{"formula": "TiVNiAl7", "sg": "I4/mmm", "xc": "DFT-r2SCAN", "unit cell volume [Å³]": 576.8, "number of formula units Z": 4}